{"formula": "In2PbGeI4Br2", "sg": "Cm", "xc": "r2SCAN+rVV10", "volume of the conventional unit cell [Å³]": 742.4, "number of formula units Z": 2, "volume per atom [Å³]": 37.12}
{"formula": "NaSiBO4", "sg": "R3c, No. 161", "xc": "r2SCAN+rVV10", "volume of the conventional unit cell (hexagonal axes) [Å³]": 1675, "number of formula units Z": 18}
{"formula": "Sr2GaPO6", "sg": "Fm-3m, No. 225", "xc": "GGA-PBEsol", "volume of the conventional unit cell [Å³]": 413.6, "number of formula units Z": 4}
{"formula": "SrPt2Au4", "sg": "I4/mmm", "xc": "r²SCAN", "volume of the conventional unit cell (14 atoms) [Å³]": 267.4}
{"formula": "Sc4Ni4Ga3Si", "sg": "P2/m, No. 10", "xc": "GGA-PBEsol", "volume of the conventional unit cell [Å³]": 174.1, "number of formula units Z": 1, "volume per atom [Å³]": 14.51}
{"formula": "Rb2PdF3Br", "sg": "Amm2", "xc": "GGA-PBEsol", "volume of the conventional unit cell (14 atoms) [Å³]": 314.0, "volume per atom [Å³]": 22.43}
{"formula": "Hf2TiO6", "sg": "C2/m, No. 12", "xc": "MS0", "volume of the conventional unit cell (18 atoms) [Å³]": 242.7}
{"formula": "HfZr3O8", "sg": "Cmmm, No. 65", "xc": "GGA-PBE", "volume of the conventional unit cell [Å³]": 311.6, "number of atoms in the cell": 24, "volume per atom [Å³]": 12.99}
{"formula": "WMoTe4", "sg": "P-6m2, No. 187", "xc": "rev-vdW-DF2", "volume of the conventional unit cell (6 atoms) [Å³]": 152.5}
{"formula": "RbCaErBr6", "sg": "P-31c, No. 163", "xc": "r2SCAN+rVV10", "volume of the conventional unit cell [Å³]": 664.7, "number of formula units Z": 2}
{"formula": "V6C3B", "sg": "R3", "xc": "PET-OMAD-S (machine-learned potential)", "volume of the conventional unit cell (hexagonal axes) [Å³]": 305.1, "number of formula units Z": 3}
{"formula": "D022 VAl3", "sg": "I4/mmm, No. 139", "xc": "r²SCAN", "volume of the conventional unit cell [Å³]": 115.5, "number of atoms in the cell": 8}